First-principles data

orthorhombic Cu3Al4Si4 [Ibam, No. 72] was studied in DFT (PBEsol), where its incompressibility equals 103 GPa.
Within DFT (r2SCAN), HoNiC2 [Amm2] is found to have an incompressibility of 173 GPa.